Calculated properties

- RbNaH$_6$N$_8$O$_{24}$ (R3): r2SCAN+D3 unit cell volume (hexagonal axes) 1597 Å³, number of formula units Z 3
- gamma-sodium tetrafluoroberyllate (Pnma): r2SCAN+rVV10 unit-cell volume (Z = 4) 337.4 Å³